With DFT-r2SCAN, we obtain for orthorhombic Mg₁₃Li₃ (Amm2) a ρ × λ (worst axis) of 15.9 ×10⁻¹⁶ Ω m².